DFT results

At the DFT (r2SCAN) level, CaBi₂HfO₆ (calcium bismuth hafnium oxide) (space group R3) (remark: signs depend on the cell's orientation) shows an ionic contribution to the clamped EO tensor element r33 of -11.6 pm/V, an ionic contribution to the clamped EO tensor element r13 of -10.8 pm/V, an ionic contribution to the clamped EO tensor element r51 of -9.48 pm/V, an ionic contribution to the clamped EO tensor element r22 of -6.78 pm/V, an ionic contribution to the clamped EO tensor element r41 of -4.06 pm/V and an ionic contribution to the clamped EO tensor element r11 of -3.36 pm/V.